{"compound": "La2Ga2Te", "space_group": "R-3m", "method": "r2SCAN+rVV10", "reflectivity (450 nm) [%]": 39, "reflectivity (550 nm) [%]": 45, "reflectivity (633 nm) [%]": 50, "reflectivity (650 nm) [%]": 49}
{"compound": "monoclinic Tl4TeSe4", "space_group": "C2/m", "method": "r2SCAN+rVV10", "reflectivity (450 nm) [%]": 59, "reflectivity (550 nm) [%]": 54, "reflectivity (633 nm) [%]": 53, "reflectivity (650 nm) [%]": 53}
{"compound": "rhombohedral Y2PtAl3", "space_group": "R-3m", "method": "r²SCAN", "reflectivity (450 nm) [%]": 48, "reflectivity (550 nm) [%]": 57, "reflectivity (633 nm) [%]": 61, "reflectivity (650 nm) [%]": 62}
{"compound": "tetragonal Zr2SnSiTe2", "space_group": "P-4m2", "method": "r²SCAN", "reflectivity (450 nm) [%]": 47, "reflectivity (550 nm) [%]": 49, "reflectivity (633 nm) [%]": 47, "reflectivity (650 nm) [%]": 47}
{"compound": "tetragonal Ca2AgGe", "space_group": "P4/mmm", "method": "r²SCAN", "reflectivity (450 nm) [%]": 48, "reflectivity (550 nm) [%]": 55, "reflectivity (633 nm) [%]": 59, "reflectivity (650 nm) [%]": 60}
{"compound": "orthorhombic Ag6SnTe4", "space_group": "Fmm2", "method": "r2SCAN+rVV10", "reflectivity (450 nm) [%]": 44, "reflectivity (550 nm) [%]": 46, "reflectivity (633 nm) [%]": 47, "reflectivity (650 nm) [%]": 47}
{"compound": "orthorhombic Y5BiTe4", "space_group": "Immm", "method": "r2SCAN+rVV10", "reflectivity (450 nm) [%]": 25, "reflectivity (550 nm) [%]": 20, "reflectivity (633 nm) [%]": 17, "reflectivity (650 nm) [%]": 17}
{"compound": "cubic Li12Mg3Si4", "space_group": "I-43d", "method": "r²SCAN", "reflectivity (450 nm) [%]": 48, "reflectivity (550 nm) [%]": 52, "reflectivity (633 nm) [%]": 52, "reflectivity (650 nm) [%]": 50}
{"compound": "cubic SrLaAgIn", "space_group": "F-43m", "method": "r²SCAN", "reflectivity (450 nm) [%]": 50, "reflectivity (550 nm) [%]": 65, "reflectivity (633 nm) [%]": 56, "reflectivity (650 nm) [%]": 56}
{"compound": "Mg5Ga6", "space_group": "Cmmm", "method": "r²SCAN", "reflectivity (450 nm) [%]": 66, "reflectivity (550 nm) [%]": 61, "reflectivity (633 nm) [%]": 64, "reflectivity (650 nm) [%]": 63}
{"compound": "orthorhombic DyNiSn", "space_group": "Pnma", "method": "r²SCAN", "reflectivity (450 nm) [%]": 43, "reflectivity (550 nm) [%]": 42, "reflectivity (633 nm) [%]": 48, "reflectivity (650 nm) [%]": 49}
{"compound": "monoclinic Cu2ScSe3", "space_group": "C2/m", "method": "r²SCAN", "reflectivity (450 nm) [%]": 33, "reflectivity (550 nm) [%]": 27, "reflectivity (633 nm) [%]": 25, "reflectivity (650 nm) [%]": 25}
{"compound": "monoclinic La3NiGa", "space_group": "C2/m", "method": "r²SCAN", "reflectivity (450 nm) [%]": 59, "reflectivity (550 nm) [%]": 59, "reflectivity (633 nm) [%]": 59, "reflectivity (650 nm) [%]": 59}
{"compound": "tetragonal Pt12In3Al", "space_group": "P4/mmm", "method": "r²SCAN", "reflectivity (450 nm) [%]": 61, "reflectivity (550 nm) [%]": 69, "reflectivity (633 nm) [%]": 62, "reflectivity (650 nm) [%]": 62}
{"compound": "CaYIn2", "space_group": "P4/mmm", "method": "r²SCAN", "reflectivity (450 nm) [%]": 66, "reflectivity (550 nm) [%]": 62, "reflectivity (633 nm) [%]": 58, "reflectivity (650 nm) [%]": 56}
{"compound": "tetragonal ScTaPd14", "space_group": "P4/mmm", "method": "r²SCAN", "reflectivity (450 nm) [%]": 59, "reflectivity (550 nm) [%]": 62, "reflectivity (633 nm) [%]": 63, "reflectivity (650 nm) [%]": 62}